Calculated properties

CoIr3Si2 [#26] was studied in r²SCAN, where its hull distance equals 108 meV per atom, its atomization energy per atom equals 6.36 eV/atom, its electronic DOS g(EF) equals 0.60 per eV per atom, its bare electronic specific heat coefficient γ equals 8.46 mJ/(mol K²), its calculated density equals 14.74 g/cm³ and its ΔHf (incl. SOC) equals -0.438 eV/atom. AgAlTi2O6 [C2/m] was studied in PET-MAD, harmonic, at constant volume, on a structure that the potential relaxed and DFT didn't, where its constant-volume heat capacity CV at 298 K (MLIP, harmonic approximation) equals 187 J/(mol K). WNbS2Se2 [#160] was studied in PBEsol+DMFT, where its electronic specific heat coefficient Cel/T equals 7.590 mJ/(mol K²). TaVPt6 [#65] was studied in PBEsol+DMFT, where its electronic specific heat coefficient Cel/T equals 17.240 mJ/(mol K²). Within r2SCAN+rVV10, mercury(II) orthoborate (Hg3(BO3)2) [#167] is found to have a vibrational entropy at 50 K of 44 J/(mol K), a vibrational entropy at 100 K of 102 J/(mol K), a vibrational entropy at 200 K of 191 J/(mol K), a vibrational entropy at 298 K of 260 J/(mol K), a vibrational entropy at 600 K of 409 J/(mol K) and a vibrational entropy at 1000 K of 536 J/(mol K). Within r²SCAN, La2MgNi4Ge3 [#115] is found to have a hull distance of 25 meV per atom, an atomization energy per atom of 4.58 eV/atom, an electronic DOS g(EF) of 0.56 per eV per atom, a bare electronic specific heat coefficient γ of 13.1 mJ/(mol K²) and a calculated density of 7.19 g/cm³. ZrPd3Zn2 [#164] was studied in r²SCAN, where its hull distance equals 43 meV per atom, its atomization energy per atom equals 4.11 eV/atom, its electronic DOS g(EF) equals 0.50 per eV per atom, its bare electronic specific heat coefficient γ equals 7.02 mJ/(mol K²) and its calculated density equals 9.64 g/cm³. MgTeO4 [#14] (element: O) was studied in harmonic phonons in HSE06 (as a correction to r2SCAN's), where its ω_upper/ω_lower of the lowest phonon gap (HSE06, 1 if none) equals 1.01, its E_ZPE from HSE06 phonons equals 78.4 meV per atom, its S_vib (298 K, HSE06) equals 91.8 J/(mol K), its heat capacity at 298 K in the harmonic approximation (HSE06) equals 105.6 J/(mol K), its HSE06 oxygen phonon band center equals 489 cm^-1 and its HSE06 mean force constant of O equals 266 N/m.